{"compound": "RbBi2CuBr8", "space_group": "P-1", "method": "r2SCAN+rVV10", "NN Cu–Br separation [Å]": 2.25, "NN Bi–Br separation [Å]": 2.69, "NN Rb–Br separation [Å]": 3.27}
{"compound": "VW2Mo2", "space_group": "R-3m", "method": "r²SCAN", "NN W–Mo separation [Å]": 2.69, "NN V–Mo separation [Å]": 2.71}
{"compound": "monoclinic NaLaMgWO6", "space_group": "#12", "method": "r²SCAN", "NN W–O separation [Å]": 1.81, "NN Mg–O separation [Å]": 2.04, "NN La–O separation [Å]": 2.47, "NN Na–O separation [Å]": 2.51}
{"compound": "orthorhombic SrYAgTe3", "space_group": "#62", "method": "r2SCAN+rVV10", "NN Ag–Te separation [Å]": 2.84, "NN Y–Te separation [Å]": 3.04, "NN Sr–Te separation [Å]": 3.31}
{"compound": "monoclinic BaCaPdO3", "space_group": "#12", "method": "r²SCAN", "NN Pd–O separation [Å]": 2.00, "NN Ca–O separation [Å]": 2.38, "NN Ba–O separation [Å]": 2.52}
{"compound": "cubic EuTl3", "space_group": "#221", "method": "r²SCAN", "NN Eu–Tl separation [Å]": 3.43}
{"compound": "monoclinic K3Ho2ScTe6", "space_group": "#12", "method": "r2SCAN+rVV10", "NN Sc–Te separation [Å]": 2.97, "NN Ho–Te separation [Å]": 3.07, "NN K–Te separation [Å]": 3.44}
{"compound": "trigonal Rb2SnSb2Se6", "space_group": "#147", "method": "r2SCAN+rVV10", "NN Sb–Se separation [Å]": 2.59, "NN Sn–Se separation [Å]": 2.71, "NN Rb–Se separation [Å]": 3.48}
{"compound": "orthorhombic MnNi3Pt4", "space_group": "#51", "method": "r²SCAN", "NN Ni–Pt separation [Å]": 2.61, "NN Mn–Pt separation [Å]": 2.66}
{"compound": "monoclinic Na2HfGeTe4", "space_group": "#10", "method": "r2SCAN+rVV10", "NN Hf–Te separation [Å]": 2.87, "NN Ge–Te separation [Å]": 2.94, "NN Na–Te separation [Å]": 3.16}
{"compound": "CsHoSiS4", "space_group": "P212121", "method": "r2SCAN+rVV10", "NN Si–S separation [Å]": 2.10, "NN Ho–S separation [Å]": 2.74, "NN Cs–S separation [Å]": 3.41}
{"compound": "Pd3Ga", "space_group": "P4/mbm", "method": "r²SCAN", "NN Pd–Ga separation [Å]": 2.51}
{"compound": "orthorhombic BaRuN3", "space_group": "#63", "method": "r²SCAN", "NN N–N separation [Å]": 1.24, "NN Ru–N separation [Å]": 1.86, "NN Ba–N separation [Å]": 2.82}
{"compound": "Tl3CeBi2Se6", "space_group": "C2/m", "method": "r2SCAN+rVV10", "NN Bi–Se separation [Å]": 2.94, "NN Ce–Se separation [Å]": 2.98, "NN Tl–Se separation [Å]": 3.26}
{"compound": "tetragonal Fr4HfS4", "space_group": "#121", "method": "r2SCAN+rVV10", "NN Hf–S separation [Å]": 2.39, "NN Fr–S separation [Å]": 3.58}
{"compound": "orthorhombic AuGeS", "space_group": "#38", "method": "r²SCAN", "NN Ge–S separation [Å]": 2.33, "NN Au–Ge separation [Å]": 2.48}
{"compound": "monoclinic TlBaAsS4", "space_group": "#11", "method": "r2SCAN+rVV10", "NN As–S separation [Å]": 2.14, "NN Ba–S separation [Å]": 3.13, "NN Tl–S separation [Å]": 3.22}
{"compound": "trigonal PbPaCl6", "space_group": "#163", "method": "r2SCAN+rVV10", "NN Pa–Cl separation [Å]": 2.65, "NN Pb–Cl separation [Å]": 2.88}
{"compound": "orthorhombic SrPd2Al3", "space_group": "#63", "method": "r²SCAN", "NN Pd–Al separation [Å]": 2.52, "NN Sr–Al separation [Å]": 3.31}
{"compound": "orthorhombic Y2CuAs", "space_group": "#38", "method": "r²SCAN", "NN Cu–As separation [Å]": 2.59, "NN Y–As separation [Å]": 2.95, "NN Y–Cu separation [Å]": 2.95}
{"compound": "orthorhombic SrCa7Mg5", "space_group": "#44", "method": "r²SCAN", "NN Mg–Mg separation [Å]": 3.29, "NN Ca–Mg separation [Å]": 3.38, "NN Sr–Ca separation [Å]": 3.98}
{"compound": "rhombohedral KBa2P", "space_group": "#160", "method": "r2SCAN+rVV10", "NN Ba–P separation [Å]": 3.17, "NN K–K separation [Å]": 4.64}
{"compound": "orthorhombic GaO", "space_group": "#71", "method": "r²SCAN", "NN Ga–O separation [Å]": 1.95}
{"compound": "Y3Ag3TeS8", "space_group": "R-3m", "method": "r²SCAN", "NN Te–S separation [Å]": 2.67, "NN Y–S separation [Å]": 2.73, "NN Ag–S separation [Å]": 2.80}